Calculated properties

## NdNi2P2 (#139)
DFT-r2SCAN results
elastic constant C11: 272 GPa
elastic constant C12: 73.4 GPa
elastic constant C13: 93.5 GPa
elastic constant C33: 193 GPa
elastic constant C44: 111 GPa
elastic constant C66: 70.3 GPa

## Zr2CoCu (#11)
DFT-r2SCAN results
elastic constant C46: -2.5 GPa